Computed values

tetragonal Y4Ir3Cu in P4/mmm / r²SCAN / Y–Ir nearest-neighbor distance 2.96 Å / Y–Cu nearest-neighbor distance 2.98 Å
cubic Co(100)/tetragonal HfO2(001) interface / r²SCAN+rVV10 (remark: this method failed a lab check: work of separation) / interfacial work of separation 1.61 J m⁻²
rhombohedral EuNi12B6 in R-3m / r²SCAN / magnitude of the B quadrupole coupling constant 0.584 MHz / max. NQR freq. (B) 0.297 MHz
orthorhombic CoF2 in Pbcn / r²SCAN+rVV10 / net magnetic moment μ 0.00 μ_B/atom
cubic Ge3P4 in P-43m, 300 K / r²SCAN / phonon frequency below which 50% of the heat is carried for a grain size of 100 nm 92 cm⁻¹ / phonon frequency below which 90% of the heat is carried for a grain size of 100 nm 153 cm⁻¹
orthorhombic Zr5Si2As2 in Cmce / r²SCAN / formation energy from the elements -1.14 eV atom⁻¹
rhombohedral ordered Ba0.5Sr0.5Se0.5Te0.5 in R3m / r²SCAN / m_h* (harmonic average over directions) 0.478 m_e
tetragonal Ag2NiCu in P4/mmm / rMS-RPBEl / formation energy from the elements 0.20 eV atom⁻¹